DFT results

Q: What does SevenNet-0 (machine-learned potential) give for ZnLi7 [Fm-3m]?
A: The unit cell volume is 579.3 Å³ and the number of formula units Z is 4.